| Formula | Symmetry | Functional | Cr spin moment [Bohr magnetons] | experimental value |
|---|---|---|---|---|
| CrS | C2/c | LAK | 3.40 | ordered moment = 3.4 μB (for Cr, 77 K) |
| chromium(III) fluoride (CrF$_{3}$) | R$\bar{3}$c, No. 167 | optB86b-vdW | 2.33 | ordered moment = 3 μB (for Cr, 4.2 K) |
| Cr3B4 | Immm | HSEsol | 2.18 | - |
| spinel cadmium chromite | - | GGA-PBE | 2.38 | - |